Simulation summary

ScRhSn (Pnma) by DFT (r2SCAN) -> unit-cell volume (Z = 4) 232.8 Å³
Ga5AlP5As (P3m1) by hybrid DFT (HSE06) -> unit-cell volume (12 atoms) 249.9 Å³
Pt3TeSe3S2 (R3) by DFT (PBEsol) -> volume of the conventional unit cell (hexagonal axes) 543.4 Å³, number of formula units Z 3, volume per atom 20.13 Å³
Li2Ni2Ga3 (Cmmm) by DFT (r2SCAN) -> unit cell volume (Z = 2) 181.3 Å³
InB5N5P (Cm) by PET-MAD-S 1.6+D3(BJ) (machine-learned potential) -> cell volume 303.3 Å³, number of atoms in the cell 24
thiospinel CuTi2S4 (Fd-3m) by DFT (r2SCAN) -> unit cell volume 994.6 Å³, number of atoms in the cell 56
CuAl (Pm) by hybrid DFT (HSE06) -> cell volume V 109.0 Å³, number of atoms in the cell 8
Mn8Sn (I4/mmm) by PET-OMat-S (machine-learned potential) -> unit-cell volume 213.9 Å³, number of formula units Z 2
CeRhPb (P-62m) by DFT (PBEsol) -> unit cell volume 197.4 Å³, number of atoms in the cell 9, volume per atom 21.94 Å³
Mn2FePt4Ni4 (Immm) by DFT (r2SCAN) -> volume of the conventional unit cell 290.2 Å³, number of atoms in the cell 22
CuPt-ordered Ga2PAs by GFN1-xTB (tight binding) -> volume of the unit cell (hexagonal axes) 277.9 Å³, number of formula units Z 3
In3RhGa2 (Immm) by r2SCAN+rVV10 -> volume of the unit cell (12 atoms) 236.2 Å³, volume per atom 19.68 Å³
TmMo2Fe10 (Immm) by DFT (PBE) -> volume of the conventional unit cell (Z = 2) 341.4 Å³
Zn2AgS4 (Fd-3m) by DFT (r2SCAN) -> unit cell volume 1078 Å³, number of atoms in the cell 56
LiAgCl2 (Pmn21) by PET-MAD-S 1.6+D3(BJ) (machine-learned potential) -> unit-cell volume 182.3 Å³, number of formula units Z 2
TaCu5 (P4/mmm) by HSEsol+SOC -> unit cell volume (6 atoms) 75.41 Å³
CsRbTe2 (P-62m) by DFT (r2SCAN) -> volume of the conventional unit cell 620.5 Å³, number of atoms in the cell 12, volume per atom 51.71 Å³
Ca2YSe3 (C2/m) by N12 -> unit cell volume (Z = 2) 290.5 Å³
indium bismuthide (InBi) (P4/nmm) by DFT-LDA -> cell volume 116.5 Å³, number of atoms in the cell 4, volume per atom 29.13 Å³
diamond-cubic germanium by MS1 -> unit cell volume (8 atoms) 183.0 Å³
Ti5V3O16 (P1) by DFT (r2SCAN) -> cell volume 252.9 Å³, number of atoms in the cell 24, volume per atom 10.54 Å³
NaCa2Cl5 (Cmcm) by DFT (r2SCAN) -> volume of the unit cell 968.3 Å³, number of formula units Z 4, volume per atom 30.26 Å³
Li3InBr6 (C2/m) by r2SCAN+rVV10 -> unit cell volume (20 atoms) 491.4 Å³, volume per atom 24.57 Å³
Pb5Hg2Se2Te5 (R3m) by GFN1-xTB (tight binding) -> volume of the unit cell (hexagonal axes, Z = 3) 1178 Å³